* half-Heusler IrZrAs [F-43m]: PET-OMAD-S (machine-learned potential) softest optical mode frequency at q = 0 (negative if unstable) 154.1 cm^-1, linear CTE α_avg (300 K) 4.151 ×10⁻⁶ K⁻¹, Grüneisen γ(300 K) 0.941, constant-pressure heat capacity at room temperature 71.10 J/(mol K), absolute entropy at 298.15 K 101.70 J/(mol K)
* CoN [F-43m]: PBEsol+DMFT electronic specific heat coefficient 5.106 mJ/(mol K²)
* YNi5 [P6/mmm]: r2SCAN isobaric heat capacity at room temperature 144.6 J/(mol K), specific heat capacity at room temperature 0.379 kJ/(kg K), Cel 3.0 J/(mol K)
* MnTi6Te2 [P-62m]: r2SCAN E above hull 40 meV atom⁻¹, cohesive energy per atom 4.37 eV per atom, electronic density of states at the Fermi level N(EF) 0.68 per eV per atom, unrenormalized Sommerfeld coefficient γ0 14.31 mJ/(mol K²), crystal density 6.25 g/cm^3, formation energy per atom including spin-orbit coupling -0.376 eV per atom
* Cu2LuLiAs2 [P-3m1]: r2SCAN E above hull 28 meV atom⁻¹, cohesive energy per atom 3.99 eV per atom, electronic density of states at the Fermi level N(EF) 0.04 per eV per atom, unrenormalized Sommerfeld coefficient γ0 0.60 mJ/(mol K²), crystal density 7.97 g/cm^3
* Pt3RhCo4 [C2/m]: r2SCAN E above hull 63 meV atom⁻¹, cohesive energy per atom 5.23 eV per atom, electronic density of states at the Fermi level N(EF) 0.68 per eV per atom, unrenormalized Sommerfeld coefficient γ0 12.88 mJ/(mol K²), crystal density 14.57 g/cm^3, formation energy per atom including spin-orbit coupling -0.047 eV per atom
* Bi2FeTa6 [P-62m]: PBEsol+DMFT electronic specific heat coefficient 14.292 mJ/(mol K²)
* Pt4Co [I4/m], (110) surface plane, 4.3 Å film: PBEsol+DMFT electronic specific heat coefficient 133.35 mJ/(mol K²)
* CuYO3 [R-3c], +1.6% biaxial strain in the (0001) plane: PBEsol+DMFT electronic specific heat coefficient 4.460 mJ/(mol K²)
* rock-salt ScSe [Fm-3m], at: L: r²SCAN, harmonic, at constant volume lattice specific heat at 298 K in the harmonic approximation (r2SCAN) 47.4 J/(mol K)
* Co2Zr [Fd-3m]: PBEsol+DMFT electronic specific heat coefficient 12.606 mJ/(mol K²)
* VWGe4 [C2/m]: PBEsol+DMFT electronic specific heat coefficient 6.552 mJ/(mol K²)
* UNi2K2S4 [C2/m]: r2SCAN E above hull 38 meV atom⁻¹, cohesive energy per atom 4.40 eV per atom, electronic density of states at the Fermi level N(EF) 0.43 per eV per atom, unrenormalized Sommerfeld coefficient γ0 9.09 mJ/(mol K²), crystal density 4.87 g/cm^3, formation energy per atom including spin-orbit coupling -1.266 eV per atom
* SnGa6Mg12 [R-3]: r2SCAN E above hull 93 meV atom⁻¹, cohesive energy per atom 2.23 eV per atom, electronic density of states at the Fermi level N(EF) 0.35 per eV per atom, unrenormalized Sommerfeld coefficient γ0 15.6 mJ/(mol K²), crystal density 3.61 g/cm^3, formation energy per atom including spin-orbit coupling -0.081 eV per atom
* Sc6Sn2N [Fm-3m]: r2SCAN E above hull 35 meV atom⁻¹, cohesive energy per atom 4.85 eV per atom, electronic density of states at the Fermi level N(EF) 0.61 per eV per atom, unrenormalized Sommerfeld coefficient γ0 12.96 mJ/(mol K²), crystal density 4.78 g/cm^3
* Nb2N [I41/amd]: PBEsol+DMFT electronic specific heat coefficient 3.879 mJ/(mol K²)